First-principles data

Crystal	Symmetry	Case	Theory	Remark	Result
B₂PAs	R3m, #160	biaxially strained by -1.2% in the (101̄0) plane	evGW@r2SCAN	-	computed minimum direct band gap 3.801 eV
Y₆Al₃O	Cmc2₁, #36	-	r2SCAN	-	NN Y–O separation 2.17 angstrom; closest Al–Al contact distance 2.66 angstrom; NN Y–Al separation 3.09 angstrom
Np₂Ir₃Zn	R3̄m, #166	-	r2SCAN	-	size of the spin moment per neptunium atom with spin-orbit interaction included 3.31 μ_B; size of the spin moment per iridium atom with spin-orbit interaction included 0.24 μ_B; net spin moment μS from a spin-orbit calculation 6.78 μB per formula unit
NH4GdP4O12	C2/c	-	r2SCAN	-	stiffness coefficient c44 39.4 GPa; stiffness coefficient c55 31.3 GPa; stiffness coefficient c66 28.4 GPa; stiffness coefficient c15 -4.6 GPa; stiffness coefficient c25 -0.8 GPa; stiffness coefficient c35 -5.1 GPa
Cs₄Re₆(CN)₄S₉	P1̄, #2	-	r2SCAN+rVV10	-	mh* along [011] 0.65 m0; hole effective mass at 2 degrees from the direction perpendicular to the bc plane 7.5 m0
Ca2BiVO6	Cmc21	-	r2SCAN	-	cV(298 K) 0.448 J/g·K
NiGeO₃(0001)	R3̄, #148	9.1 Å thin film	PBEsol	-	maximum local spin moment 1.567 μ_B
Tl₂TbBiS₄	P2/m, #10	-	r2SCAN+rVV10	4f levels left out	computed VBM–CBM gap 0.99 eV
BaSrSn2Sb	Imm2	-	r2SCAN+rVV10	-	mean interband ε″ (800–2500 nm) 9.9
Ho₂NiB₄O₁₀	P2₁/c, #14	-	r2SCAN+U	-	mean force-constant self-term for Ho 264 N/m; mean force-constant self-term for Ni 246 N/m; mean force-constant self-term for B 476 N/m; mean force-constant self-term for O 348 N/m
CoNiB₂	Pmc2₁, #26	-	r2SCAN+rVV10	-	heat of formation -0.27 eV atom⁻¹
NaEuCu₂F₈	I422, #97	temperature: 300 K	r2SCAN	-	cubic-to-harmonic force ratio in percent at classical thermal displacements 20; percent 4-phonon contribution to τ⁻¹ of heat-carrying phonons 18; coherences' conductivity κC as a percentage of total lattice thermal conductivity 18
CIN	R3m, #160	P = 4 GPa	vdW-DF2	-	computed VBM–CBM gap 3.71 eV
Al5P2As2Sb	R3m	at 6 GPa	PBEsol	-	lowest zone-center optical phonon frequency (negative if imaginary) 38.01 cm-1
Ba3SrSn2O6	P-3m1	electrons	r2SCAN + spin-orbit coupling	-	largest ratio of power factor to scattering time at room temperature with a thermopower of at least 100 μV/K in magnitude 7.1 ×10¹⁰ W/(m K² s)
Ba3SrZn2W2O12	R3m	K on Ba's site, site 3a at 0 0 0.25	r2SCAN with HSE06 band edges	-	(1-/0) thermodynamic transition level above the valence band edge 0.75 eV; (1-/0) thermodynamic transition level below the conduction band edge 3.74 eV
ScRuGe	P6̄2m, #189	-	r2SCAN	-	computed VBM–CBM gap 0.00 eV
C15H14F3N3O3	P-1	-	r2SCAN+rVV10	-	2p orbital population per N atom (occupied states) 3.5; DOS-weighted average of E − E_VBM over occupied N 2p states -4.63 eV; 2p orbital population per F atom (occupied states) 5.2; DOS-weighted average of E − E_VBM over occupied F 2p states -6.45 eV
SbPO₂Cl₆	P2₁/c, #14	-	r2SCAN+rVV10	-	effective hole mass parallel to b 3.6 m0; hole effective mass along the c axis 5.5 m0; effective mass of holes normal to the (100) plane 42 m0
K2BaNpF8	I-4m2	-	r2SCAN+U	-	average partial charge on potassium by Bader partitioning 0.90 e; average partial charge on barium by Bader partitioning 1.73 e; average partial charge on neptunium by Bader partitioning 2.84 e; average partial charge on fluorine by Bader partitioning -0.80 e
In₀.₃₇₅Al₀.₁₂₅Ga₀.₅As₀.₉₃₇₅Sb₀.₀₆₂₅/AlAs₀.₈₇₅Sb₀.₁₂₅ grown on InP(001)	-	-	HSE06 + spin-orbit coupling	-	conduction band offset Ec(AlAs₀.₈₇₅Sb₀.₁₂₅) − Ec(In₀.₃₇₅Al₀.₁₂₅Ga₀.₅As₀.₉₃₇₅Sb₀.₀₆₂₅) 0.484 eV; valence band offset Ev(In₀.₃₇₅Al₀.₁₂₅Ga₀.₅As₀.₉₃₇₅Sb₀.₀₆₂₅) − Ev(AlAs₀.₈₇₅Sb₀.₁₂₅) 0.279 eV; computed band gap Eg of In₀.₃₇₅Al₀.₁₂₅Ga₀.₅As₀.₉₃₇₅Sb₀.₀₆₂₅ 0.774 eV; computed band gap Eg of AlAs₀.₈₇₅Sb₀.₁₂₅ 1.537 eV
Li2YbGeO2S2	C2	-	r2SCAN	-	5d orbital population per Yb atom (occupied states) 1.0; DOS-weighted average of E − E_VBM over occupied Yb 5d states -5.66 eV; 4f orbital population per Yb atom (occupied states) 13.9; DOS-weighted average of E − E_VBM over occupied Yb 4f states -0.07 eV; 4s orbital population per Ge atom (occupied states) 0.8; DOS-weighted average of E − E_VBM over occupied Ge 4s states -11.05 eV
Zr₄MoC₅	R3̄m, #166	-	r2SCAN	-	Zr 4d projected DOS at the Fermi level (states/eV per Zr atom) 0.11; Mo 4d projected DOS at the Fermi level (states/eV per Mo atom) 0.98; C 2p projected DOS at the Fermi level (states/eV per C atom) 0.17
Pd₄Pt₃Ga	C2/m, #12	-	r2SCAN	-	4d orbital population per Pd atom (occupied states) 9.3; DOS-weighted average of E − EF over occupied Pd 4d states -2.81 eV; 5d orbital population per Pt atom (occupied states) 9.0; DOS-weighted average of E − EF over occupied Pt 5d states -2.98 eV; 4s orbital population per Ga atom (occupied states) 1.1; DOS-weighted average of E − EF over occupied Ga 4s states -7.26 eV
Sr₂Zn₇Si	P4̄m2, #115	-	r2SCAN	-	electric field gradient Vzz at Sr 1.96 ×10²¹ V/m²; (Vxx − Vyy)/Vzz at the Sr site 1; magnitude of the Sr quadrupole coupling constant 14.4 MHz; highest ν_NQR(Sr) 2.20 MHz; electric field gradient Vzz at Si -2.58 ×10²¹ V/m²; (Vxx − Vyy)/Vzz at the Si site 0.00
CsTlSn₂F₆	Amm2, #38	-	r2SCAN+rVV10	-	average electron effective mass 0.89 m0
rutile-type CoF₂	-	-	r2SCAN+U	-	ΔE to next VB (same spin) 0.03 eV
Ba₂Ta₂TeO₁₀	Pbca, #61	-	r2SCAN	-	root-mean-square displacement of Ba along one axis at 0 K 0.039 angstrom; root-mean-square displacement of Ta along one axis at 0 K 0.028 angstrom; root-mean-square displacement of Te along one axis at 0 K 0.029 angstrom; root-mean-square displacement of O along one axis at 0 K 0.057 angstrom
TaTiRh₄Al₆	I4/mmm, #139	-	MACE-MPA-0 (machine-learned potential)	-	average volume per atom 14.5 Å3/atom
V₇CrC₄O₄	Cm, #8	-	PBEsol	-	net magnetization 0.07 μB/atom
γ′-Cu₃Al	-	-	r2SCAN	-	mean force-constant self-term for Cu 110 N/m; mean force-constant self-term for Al 124 N/m
BaNiRuP2	I-4m2	-	r2SCAN	-	electric field gradient Vzz at P 1.93 ×10²¹ V/m²; (Vxx − Vyy)/Vzz at the P site 0.58